DFT results

We ran Boltzmann equation in r2SCAN on CCsEr₆I₁₂ [R3̄] (remark: without scattering by spins) and found that its ratio of the best direction's lattice thermal conductivity to the worst's at 300 K by the Boltzmann equation in r2SCAN is 1.33, its lattice thermal conductivity in its worst direction at 300 K by the Boltzmann equation in r2SCAN is 0.32 W/(m K) and its mean lattice thermal conductivity at 300 K by the Boltzmann equation in r2SCAN is 0.35 W/(m K). We ran Boltzmann equation in r2SCAN on CdMg₁₄O₁₆Zn [I4/mmm] and found that its ratio of the best direction's lattice thermal conductivity to the worst's at 300 K by the Boltzmann equation in r2SCAN is 1.00, its lattice thermal conductivity in its worst direction at 300 K by the Boltzmann equation in r2SCAN is 16.03 W/(m K), its mean width of the phonons, as a share of their frequency, at 300 K by the Boltzmann equation in r2SCAN is 1.15 %, its mean lattice thermal conductivity at 300 K by the Boltzmann equation in r2SCAN is 16.05 W/(m K) and its mean lattice thermal conductivity in r2SCAN at 300 K in grains of 20 nm is 5.2 W/(m K). We ran Boltzmann equation in r2SCAN on CaCoN [P42/mmc] (remark: without scattering by spins) and found that its ratio of the best direction's lattice thermal conductivity to the worst's at 300 K by the Boltzmann equation in r2SCAN is 3.91, its lattice thermal conductivity in its worst direction at 300 K by the Boltzmann equation in r2SCAN is 7.47 W/(m K) and its mean lattice thermal conductivity in r2SCAN at 300 K is 21.95 W/(m K). When Mg₃S₂Se [Cc] is calculated with Boltzmann equation in r2SCAN, the ratio of the best direction's lattice thermal conductivity to the worst's at 300 K by the Boltzmann equation in r2SCAN is 1.22, the lattice thermal conductivity in its worst direction at 300 K by the Boltzmann equation in r2SCAN is 12.11 W/(m K), the mean width of the phonons, as a share of their frequency, at 300 K by the Boltzmann equation in r2SCAN is 0.69 %, the mean lattice thermal conductivity at 300 K by the Boltzmann equation in r2SCAN is 13.43 W/(m K) and the mean lattice thermal conductivity in r2SCAN at 300 K in grains of 20 nm is 3.6 W/(m K). We ran Boltzmann equation in r2SCAN+rVV10 on ordered InAs₀.₅P₀.₅ [P4̄m2] and found that its ratio of the best direction's lattice thermal conductivity to the worst's at 300 K by the Boltzmann equation in r2SCAN is 1.07, its lattice thermal conductivity in its worst direction at 300 K by the Boltzmann equation in r2SCAN is 36.00 W/(m K), its mean width of the phonons, as a share of their frequency, in r2SCAN with dispersion forces at 300 K is 0.8 % and its mean lattice thermal conductivity at 300 K by the Boltzmann equation in r2SCAN is 37.78 W/(m K). We ran Boltzmann equation in r2SCAN on EuMgO₈Si₂Sr₂ [P1̄] (remark: without scattering by spins) and found that its ratio of the best direction's lattice thermal conductivity to the worst's at 300 K by the Boltzmann equation in r2SCAN is 1.31, its lattice thermal conductivity in its worst direction at 300 K by the Boltzmann equation in r2SCAN is 1.52 W/(m K) and its mean lattice thermal conductivity in r2SCAN at 300 K is 1.8 W/(m K).